| Crystal | Symmetry | System | Theory | Remark | Result |
|---|---|---|---|---|---|
| monoclinic ordered Rb<sub>1.5</sub>Na<sub>0.5</sub>CuCl<sub>4</sub> | C2/m | - | r2SCAN+rVV10 shifted to the HSE06 gap | - | calculated E<sub>onset</sub> − E<sub>g</sub> 0.01 eV; direct absorption edge (α = 10 μm⁻¹) 2.39 eV; direct contribution to the absorption coefficient at 589 nm 0.00 per μm; η<sub>max</sub> of an ideal 0.5 μm thick solar cell (direct transitions only) 14.0 % |
| TaNb4Zn | P4/mmm | - | r²SCAN | - | density of states at the Fermi energy 0.94 per eV per atom |
| orthorhombic ordered Rb<sub>0.5</sub>K<sub>0.5</sub>PbF<sub>3</sub> | Amm2 | - | r2SCAN shifted to the HSE06 gap | - | refractive index in the long-wavelength limit 1.63; high-frequency dielectric constant 2.65; real part of the complex refractive index at 589 nm 1.66; Δn(λ → ∞) 0.016; optical birefringence at 589 nm 0.019; Abbe number V<sub>d</sub> 30 |
| Ca4NiCo3Si8O24 | P1 | - | r2SCAN+U | - | elastic constant C<sub>45</sub> 1.0 GPa; elastic constant C<sub>46</sub> -0.9 GPa; elastic constant C<sub>56</sub> 3.5 GPa |
| monoclinic TbCuSnS<sub>3</sub> | P2<sub>1</sub>/m | - | r²SCAN | - | electron effective mass m* 0.78 m_e |
| (131)-oriented orthorhombic Bi<sub>3</sub>IrO<sub>7</sub> surface | Cmcm | - | r²SCAN | - | surface formation energy 0.7 J m⁻² |
| triclinic ZnAl<sub>2</sub>SeTe<sub>3</sub> | P1 | - | PBEsol | - | enthalpy of formation -0.5 eV per atom |
| barium ytterbium indium selenide (Ba2YbInSe5) | Cmc2_1 | (010) slab, outermost layer Se, subsurface InSe | r2SCAN+rVV10 | - | tensile surface stress τ averaged over in-plane directions 0.6 N/m |
| fcc iridium | - | +1.6% equibiaxial strain in (111), other strain components zero | PET-OMAD-S (machine-learned potential) | - | E<sub>strain</sub> 19.37 meV/atom; avg. in-plane stress (+ = tension) 12.48 GPa |
| orthorhombic Ca<sub>5</sub>Ga<sub>2</sub>Sb<sub>6</sub> | Pbam | valence-band holes | HSE06 + spin-orbit coupling | - | maximum PF/τ at 300 K 10 ×10¹⁰ W/(m K² s); maximum PF/τ at 600 K 20 ×10¹⁰ W/(m K² s); maximum PF/τ at 900 K 23 ×10¹⁰ W/(m K² s) |
| rhombohedral Mn<sub>4</sub>GaGe<sub>3</sub> | R3 | - | r²SCAN | - | enthalpy of formation -0.1 eV per atom |
| cubic Y2O3 | Ia-3 | F on O's site next to a vacancy of Y | PBE0 | the host may rearrange around F_O–v_Y(+2); the host may rearrange around F_O–v_Y(+1) | (+2/+1) thermodynamic transition level above the valence band edge 1.09 eV |
| Rb5AgP2 | P63/mmc | neutral Ag vacancy, Ag-rich | r²SCAN | - | ΔE<sub>f</sub> 1.4 eV |
| tetragonal ordered Hg<sub>0.5</sub>Zn<sub>0.5</sub>S | I-42d | - | r2SCAN + spin-orbit coupling | The undoped crystal's own electrons and holes change the coefficient by 10 μV/K or more up to 10¹⁸ per cm³ at 900 K, and the second set's often at heavier doping and lower temperature too. Those values hang on the gap, and on giving electrons and holes the same relaxation time. r2SCAN usually makes a gap too narrow. HSE06 gives these bands a gap of 1.62 eV | number density of carriers of each sign without doping at 600 K 1.6e+15 per cm³; number density of carriers of each sign without doping at 900 K 8e+16 per cm³ |
| tetragonal SrZrO<sub>2</sub>S | P4mm | - | PBEsol | - | direction-averaged hole mass m<sub>h</sub> (harmonic mean) 1.001 m_e; G<sub>H</sub> 40.25 GPa; E<sub>Hill</sub> 105.6 GPa; elastic tensor component C<sub>11</sub> 197.1 GPa; elastic tensor component C<sub>12</sub> 66.82 GPa |
| tetragonal PtTiCuAl | P4<sub>2</sub>/mmc | - | PBEsol | - | lowest optical phonon frequency at Γ (imaginary shown as negative) -35.08 cm-1 |